Simulation summary

MnSn2(BO3)2 (space group C2/m) by r²SCAN+U+rVV10 -> mean Bader charge (Mn) 1.60 e, mean Bader charge (Sn) 1.41 e, mean Bader charge (B) 2.39 e, mean Bader charge (O) -1.53 e
Ag2Sc2ZrS6 (space group P-31m) by r²SCAN -> rms displacement along one axis at 298 K (Ag) 0.184 Å, rms displacement along one axis at 298 K (Sc) 0.092 Å, rms displacement along one axis at 298 K (Zr) 0.096 Å, rms displacement along one axis at 298 K (S) 0.094 Å
SrCd2Cl6 (space group P-31m) by r²SCAN+rVV10 -> calculated least direct gap 4.71 eV
CsCu2Sc3Te6 (space group C2/m), (20-1) surface, ending in half a plane of Cs over Te by r²SCAN+rVV10 -> outer atoms move out from slab middle (Cs) -0.53 Å
La2Rh9B6 (space group P6/mmm) by r²SCAN -> shear modulus 101 GPa, Young's modulus 262 GPa, Poisson ratio 0.29, density 8.94 g/cm³, hydrostatic bulk modulus 210 GPa, universal anisotropy index 0.14
Li2PdP2O7 (space group Imma) by r²SCAN -> shear modulus 21.5 GPa, Young's modulus 52.9 GPa, Poisson ratio 0.23, density 3.27 g/cm³, hydrostatic bulk modulus 27.3 GPa, universal anisotropy index 3.4
CuGa3O6 (space group Ia-3) by r²SCAN -> calculated band gap 1.18 eV
CsBiMo2O8 (space group P-3) by r²SCAN shifted to the HSE06 gap -> refractive index at long wavelengths 1.87, electronic permittivity 3.51, refractive index at 589 nm 1.93, birefringence at long wavelengths 0.006, birefringence at 589 nm 0.002, Abbe number 23